SrNi2V2O8 (space group I41cd) was studied in r2SCAN+U and HSE06, where its frequency of the most intense IR-active phonon equals 771 cm-1, its integrated intensity of the strongest infrared absorption band equals 3847 km/mol, its sum of infrared (IR) band intensities equals 9749 km/mol and its largest ωLO among the polar modes equals 925 cm-1.
Within r2SCAN+rVV10, monoclinic Hg₃TeSe₂ (space group No. 9) is found to have a stiffness matrix element C46 of -6.3 GPa.
Within r2SCAN+rVV10, the Mössbauer hyperfine parameters of 121Sb in monoclinic Pb₆Sb₂AsI₃ (space group No. 12) is found to have a Sb isomer shift relative to InSb of 0.15 mm/s, a nuclear quadrupole coupling constant of antimony of 3.26 mm/s, a main component Vzz of the EFG tensor at Sb of -7.45 ×10²¹ V/m² and an electric field gradient asymmetry η at the antimony nucleus of 0.01.
Within r2SCAN, cubic Mg₄Rh₇P₆ (space group No. 229) (remark: metallic, and in good metals electrons carry most of the heat) is found to have a κe (Wiedemann–Franz, 300 K) of 12 W/(m·K), a B/G ratio of 2.02, a longitudinal elastic wave velocity (vl) of 6.34 km s⁻¹, a transverse sound velocity of 3.46 km s⁻¹, an average elastic wave velocity vm of 3.86 km s⁻¹, a Debye temperature of 474 K and a minimum lattice contribution to the thermal conductivity of 1.3 W/(m·K).
Within r2SCAN shifted to the HSE06 gap, La3O4Br (space group Cmcm) is found to have a n(0) of 1.93, an optical dielectric constant of 3.74, a n(589 nm) of 1.97, a birefringence in the long-wavelength limit of 0.004, a refractive-index anisotropy at 589 nm of 0.005 and an Abbe number (νd) of 37.
A freestanding sheet of trigonal Co₂NiTe₆ (space group No. 162) (thickness of 2 layers) was studied in r2SCAN+rVV10, where its near-Fermi-level density of states (DOS, window half-width ≈ 0.2 eV) equals 0.380 states/eV per atom.
amorphous Fe–Mo–Si–B alloy (62 at.% Fe, 7 at.% Mo, 10 at.% Si and 21 at.% B) was studied in r2SCAN (remark: a learned potential made the glass), where its constant-volume specific heat (harmonic approximation, 500 K) equals 0.501 J g⁻¹ K⁻¹ and its constant-volume specific heat (harmonic approximation, 600 K) equals 0.511 J g⁻¹ K⁻¹.
Within r2SCAN, tetragonal TiPdPt₁₄ (space group No. 123) is found to have a V/N of 15.2 A^3/atom.
Within PET-OMAD-S (machine-learned potential), monoclinic ordered Sr₂Se₀.₅S₂.₅ (space group No. 8) is found to have a frequency of the lowest Γ-point optical mode (negative values denote imaginary frequencies) of 54.10 cm-1.
Within r2SCAN, SrMg4Pt2 (space group P42/mnm) is found to have a density of states at the Fermi energy including spin-orbit interaction of 0.42 per eV per atom.
Within r2SCAN+U shifted to the HSE06 gap, rhombohedral K₂MnW₃O₁₂ (space group No. 166) is found to have an ordinary-ray index of refraction at a wavelength of 589 nm of 2.28 and an index of refraction along c at a wavelength of 589 nm of 2.45.
Within r2SCAN, hexagonal Zr₄GaSnC₂ (space group No. 187) is found to have an E_form of -0.86 eV/atom.